Calculated properties

Calculations on the (001) surface of MnP-type NiSi (space group Pnma) (13.8 Å film) with GGA-PBEsol yield a vacuum work function of 4.48 eV. Experiment gives NiSi (Pnma) a work function of 4.7 eV.
With r²SCAN, we obtain for Sc₅RuIn₂ (space group Pbam) an intraband plasma frequency of 2.26 eV, a Fermi velocity v_F (rms) of 2.47 ×10⁵ m/s, a figure of merit ρ_0λ of 25.5 ×10⁻¹⁶ Ω m², a lowest free-carrier plasma energy of 2.10 eV, an ω_p,max of 2.36 eV and a ρ × λ (best axis) of 23.7 ×10⁻¹⁶ Ω m².
With PBEsol+DMFT at 600 K with a fixed double counting, we obtain for LaThCo₂Ni₈ (space group P6/mmm) (double counting: fixed, kelvin: 600) a magnetic-ion contribution to the states at the poorer edge of the DMFT gap (0 if there is no gap or a wide band sets it) of 0.00 %.
Calculations on Mn₃(PO₄)₂ (space group P2₁/c) with r²SCAN+U yield an energy separation to the next valence band of the same spin of 0.00 eV.
With r²SCAN, we obtain for Ra₃CaTa₂O₉ (space group P3̄m1) an energy spacing of the two uppermost valence bands of 0.00 eV.
With r²SCAN+rVV10 and r²SCAN, we obtain for ordered Hg₀.₅Zn₀.₅Se₀.₅S₀.₅ (space group R3m) a max. thickness-shear k² of 5.5 %, a maximum effective transverse piezoelectric coefficient e_31,f of 0.50 C m⁻² and a largest energy harvesting figure of merit e_31,f²/ε of 1.9 GPa.
Calculations on Si₃₁Cl (space group R3m) with r²SCAN (remark: doubtful: the moment doesn't fit the electron count, so bands are partly filled on this k-mesh) yield a highest spin moment of any atom of 0.050 μ_B.
With r²SCAN+rVV10 with HSE06 band edges, we obtain for substitutional gallium on the germanium site (Ga_Ge) in ordered GeTe₀.₇₅Se₀.₂₅ (space group R3m) (9b site (0.16, 0.84, 0.33)) an unpaired-spin count for q = +1 of 0.00, an unpaired-spin count for q = 0 of 1 and an unpaired-spin count for q = -1 of 0.00.
With r²SCAN+U, we obtain for Ca₂CrTiO₆ (space group P2₁/c) an energy above the ground-state hull of 23 meV per atom and a mass density of 4.23 g/cm^3.
With r²SCAN+rVV10 shifted to the HSE06 gap, we obtain for C₁₀H₁₀Cl₄I₂N₂O₂U (space group C2/m) a static refractive index n(0) of 1.82, an electronic part of the relative permittivity (ε_el) of 3.31, a refractive index n (λ = 589 nm) of 1.87, a static electronic birefringence of 0.340, a Δn at 589 nm of 0.372 and a V_d of 23.
With r²SCAN+rVV10, we obtain for C₁₃H₁₁N (space group Pc) a volume per atom of 9.3 A^3/atom.
With r²SCAN, we obtain for MnCo2 (space group Fd-3m) a net magnetization of 2.47 μB/atom.
Calculations on Rb₂NaCrBr₆ (space group Fm3̄m) with r²SCAN+U+rVV10 yield an average Bader volume of Rb of 29.7 Å^3, an average Bader volume of Na of 8.8 Å^3, an average Bader volume of Cr of 10.0 Å^3 and an average Bader volume of Br of 37.4 Å^3.
Calculations on hexagonal WO3 (space group P6/mmm) (-1% biaxial strain in the (11-20) plane) with r²SCAN yield a calculated band gap of 0.96 eV. Measurements on WO3 (hexagonal, P6/mmm) find an optical gap of 3.17 eV (nanostructure, hydrothermal nanosheet film grown with 20% ethanol, UV-Vis Tauc plot).
Calculations on NaLiBe2As2 (space group P4/nmm) (temperature: 300) with Boltzmann equation in PET-MAD, on a structure that the potential relaxed and DFT didn't yield an average phonon thermal conductivity at 300 K from Boltzmann transport with an ML potential of 6.31 W m-1 K-1, a κ_ph at 300 K along the most thermally conductive direction, from the BTE using a machine learning potential (MLP) of 8.41 W m-1 K-1, a smallest eigenvalue of κ_lat (ML potential, phonon BTE, T = 300 K) of 2.11 W m-1 K-1, a ratio of maximum to minimum directional lattice thermal conductivity at 300 K from the Boltzmann transport equation with a machine learning interatomic potential of 3.98, a mean phonon thermal conductivity κ_ph at 300 K for isotopically pure material (Boltzmann transport, machine-learned force field) of 6.32 W m-1 K-1 and a mean relative phonon linewidth at 300 K (BTE, machine-learning potential) of 2.07 %.
With r²SCAN+rVV10, we obtain for Fe₂Co₃Ge (space group P3̄m1) (under uniaxial strain of -2% in the [0001] direction) an average DOS within approximately ±0.2 eV of the Fermi level of 0.252 states/eV per atom, a spin polarisation near the Fermi level of 15.65 %, a highest spin moment of any atom of 3.131 μ_B, an energy difference ΔE with respect to the unstrained lattice of 5.561 meV per atom and a σ (uniaxial, tension positive) of -7.825 GPa.
Calculations on K2NiF4-type Rb2MgF4 (space group I4/mmm) with r²SCAN yield a net magnetization of 0.00 μB/atom.
With MACE-MPA-0+D3(BJ) (machine-learned potential), we obtain for YGaAl2N4 (space group Pmm2) (+3.6% uniaxial strain along [010], other dimensions held) a min. optical phonon freq. at Γ (imag. as negative) of 102.7 cm-1.
With r²SCAN+U, we obtain for LiFeMo2O8 (space group P-1) a bulk modulus B_0 of 53 GPa.
Calculations on a bromine interstitial (Brᵢ) in SnGe₂O₆ (space group C2/c) with r²SCAN, against HSE06's band edges yield a donor depth below E_c of 1.48 eV, an acceptor ionization energy of 2.74 eV and a trap depth of the deepest defect level, relative to the nearest band edge of 1.48 eV.
With r²SCAN+rVV10, we obtain for Pt(111) on Ni2Si(210) (Co2Si structure) (remark: this method failed its lab check) an ideal work of separation of 4.11 J m-2, a min(W_sep, 2γ_metal) of 4.11 J m-2 and a θ_c of 17 °.
With r²SCAN with HSE06 band edges, we obtain for substitutional fluorine on the oxygen site (F_O) in La₂O₂Se (space group P3̄m1) (defect formation energy minimized over growth conditions) an E_form (E_F at midgap) of -0.83 eV.
With r²SCAN+SOC, we obtain for HfZr2Ni4Sb4 (space group I-42m) (remark: The undoped crystal's own electrons and holes change the coefficient by 10 μV/K or more up to 10¹⁸ per cm³ at 600 K and up to 10¹⁹ at 900 K, and the second set's often at heavier doping and lower temperature too. Those values, of which some even have their sign reversed, hang on the gap, and on giving electrons and holes the same relaxation time. HSE06 gives these bands a gap of 0.82 eV) an undoped a-axis Seebeck coefficient at 600 K of 138 μV/K, an undoped a-axis Seebeck coefficient at 900 K of -31 μV/K, an intrinsic S_cc(600 K) of -474 μV/K and an intrinsic S_cc(900 K) of -337 μV/K.
With r²SCAN+rVV10, we obtain for Fr₂RbCmCl₆ (space group Fm3̄m) an energy above the ground-state hull of 35 meV per atom, a mass density of 4.37 g/cm^3, a total magnetic moment of 7 μB per formula unit and a formation energy with SOC of -2.423 eV/atom.
With r²SCAN+rVV10, we obtain for LaLuIr₄B₄N₂ (space group Cmmm) (remark: doubtful: it includes the strain energy of another functional's geometry) a ΔE_f of -1.03 eV/atom.
Calculations on CsB₃H₈ (space group Cmcm) with r²SCAN+SOC yield a valence-band spin-splitting energy of 0.00 meV, an α (VB spin splitting) of 0.00 eV Å, a spin splitting of the conduction band of 0.00 meV and a k-linear conduction-band spin-splitting coefficient of 0.00 eV Å.
Calculations on tetragonal AlInAs₂(100) [zincblende (110)] on top of tetragonal ZnSnAs₂(110) with r²SCAN+rVV10 with HSE06 band edges (remark: not checked against measurements) yield a valence band offset of the film with respect to the substrate of -0.30 eV and a conduction band offset of the film with respect to the substrate of 0.45 eV.
With r²SCAN, we obtain for half-Heusler DyPtSb a ΔE_f of -1.38 eV/atom.
With r²SCAN+U and HSE06, we obtain for LiCe₂HO₃ (space group Immm) a strongest IR peak position of 187 cm-1, a band strength A of the most intense IR absorption of 1390 km/mol, a summed IR intensity ΣI_IR of 8227 km/mol and a maximum polar LO phonon wavenumber of 1422 cm-1.
With Hartree-Fock, we obtain for SrMg₃Si₂ (space group Pn3̄m) (remark: doubtful: it includes the strain energy of another functional's geometry) a mixing energy relative to Mg₂Si and Sr₂Si in the Fm3̄m structure of 241.5 meV per atom.
With r²SCAN, we obtain for RbBaPuO₄ (space group I4mm) a conduction-band effective mass of 9.00 m_0.
With r²SCAN+rVV10, we obtain for BaGeS₃ (space group P2₁/c) a shear modulus of 14 GPa and a Young's modulus (Y) of 37 GPa.